Simulation summary

r²SCAN+rVV10 with HSE06 band edges run on ZnSnSb2 (I-42d), interstitial H, in the growth that favours it most finished: formation energy with Fermi level in mid gap = 1.78 eV
r²SCAN with HSE06 band edges run on Sm(SeO3)Cl (Pnma), Zr substituting for Sm, μ_i fixed by the host's decomposition phases (remark: further charges may be stable) finished: formation energy with Fermi level in mid gap = 1.84 eV
r²SCAN+rVV10 with HSE06 band edges run on kesterite AgCuZnSnSe4, Li substituting for Zn, growth conditions giving the lowest defect formation energy finished: formation energy with Fermi level in mid gap = 0.31 eV
r²SCAN with HSE06 band edges run on InGaN2 (Pmc21), Si substituting for Ga, μ_i fixed by the host's decomposition phases (remark: further charges may be stable) finished: formation energy with Fermi level in mid gap = -0.82 eV